First-principles data

formula & symmetry & functional & result \\
\hline
Al$_{3}$V$_{2}$Nb & C2/m & PBEsol & unit cell volume (12 atoms) 176.7 Å³ \\
TiGa$_{2}$Ba$_{4}$TeO$_{12}$ & C2/m & r²SCAN & unit cell volume (Z = 2) 521.2 Å³ \\
C14 Ru$_{2}$Gd & - & r²SCAN & volume of the conventional unit cell (12 atoms) 214.8 Å³ \\
Pd$_{3}$Lu & Pm$\bar{3}$m & vdW-DF3-opt2 & volume of the unit cell (4 atoms) 66.36 Å³ \\
PdPtGeSi & P2$_{1}$/m & PBEsol & unit cell volume 123.2 Å³; number of formula units Z 2 \\
RhAlNa$_{2}$O$_{4}$ & C2/m & r²SCAN & cell volume (Z = 2) 160.6 Å³ \\
CoPt3Cu4 & C2 & EAM (force field) & unit cell volume 197.0 Å³; number of formula units Z 2 \\
LaTl$_{2}$Br$_{5}$ & Pnma & r²SCAN+rVV10 & cell volume (Z = 4) 1025 Å³ \\
Al$_{5}$In$_{2}$Sb$_{7}$ & R3m & r²SCAN & cell volume (hexagonal axes) 1303 Å³; number of atoms in the cell 42; volume per atom 31.02 Å³ \\
CdY$_{5}$ & P4/mmm & LDA & unit cell volume (Z = 1) 166.4 Å³ \\
AlCd$_{2}$Mn & Fm$\bar{3}$m & PET-OMat-S (machine-learned potential) & cell volume (16 atoms) 296.0 Å³; volume per atom 18.50 Å³ \\
Cu$_{3}$Pt$_{3}$Co & R3m & MACE-MPA-0 (machine-learned potential) & unit cell volume (hexagonal axes, 21 atoms) 288.7 Å³ \\
MnRbCs$_{2}$Cl$_{6}$ & C2/m & r²SCAN+rVV10 & unit cell volume (40 atoms) 1248 Å³ \\
CdSc2S4 & Cmcm & r²SCAN & cell volume 568.7 Å³; number of atoms in the cell 28; volume per atom 20.31 Å³ \\
SnGeSi$_{2}$O$_{8}$ & Cmmm & r²SCAN & unit cell volume (24 atoms) 220.4 Å³ \\
Bi$_{2}$Pb$_{4}$S$_{5}$Te$_{2}$ & R$\bar{3}$m & LDA & unit cell volume (hexagonal axes) 1056 Å³; number of formula units Z 3; volume per atom 27.08 Å³ \\
CdZnAl4O8 & F-43m & PBEsol & unit cell volume (56 atoms) 560.5 Å³ \\
InOBr (indium oxide bromide) & Pmmn & r²SCAN+rVV10 & cell volume 127.4 Å³; number of formula units Z 2 \\
MAX-phase GaV$_{2}$N & - & r²SCAN & unit-cell volume 93.44 Å³; number of formula units Z 2 \\
CrNaTe$_{2}$ & P$\bar{3}$m1 & r²SCAN+rVV10 & conventional cell volume (Z = 1) 103.5 Å³ \\
WZrC & P3m1 & r²SCAN & unit-cell volume 43.19 Å³; number of atoms in the cell 3 \\
Cu5V2O10 & P21/c & r²SCAN+U & unit cell volume (Z = 4) 788.8 Å³ \\
Mn$_{2}$O$_{4}$H & P2$_{1}$/m & r²SCAN+rVV10 & unit-cell volume 128.0 Å³; number of formula units Z 2 \\
Ga$_{5}$P$_{3}$As$_{2}$ & Imm2 & GFN1-xTB (tight binding) & unit cell volume 460.9 Å³; number of formula units Z 2 \\
Lu5Sn3 & P63/mcm & PET-MAD (a learned potential that was trained on r²SCAN), at its own relaxed structure and not DFT's & cell volume 413.1 Å³; number of formula units Z 2; volume per atom 25.82 Å³ \\
ZnGa$_{2}$S$_{4}$ (zinc gallium sulfide) & P$\bar{4}$2m & PET-OMAD-S+D3(BJ) (machine-learned potential) & cell volume 136.4 Å³; number of formula units Z 1 \\
Zn$_{2}$IrCa & Cmcm & HSE06 & unit cell volume 315.2 Å³; number of formula units Z 4 \\
In$_{3}$Mg & Fmmm & PBEsol & volume of the unit cell 383.1 Å³; number of formula units Z 4; volume per atom 23.94 Å³ \\
fergusonite yttrium orthotantalate & C2/c & r²SCAN & conventional cell volume (Z = 4) 295.1 Å³ \\
PtLiH$_{2}$ & I4$_{1}$/amd & r²SCAN & unit cell volume (Z = 4) 133.8 Å³ \\
face-centered cubic gold & - & PBE & unit cell volume 72.76 Å³; number of atoms in the cell 4; volume per atom 18.19 Å³ \\
HgCdTe$_{2}$ & P4/mmm & LDA & cell volume 105.5 Å³; number of formula units Z 1 \\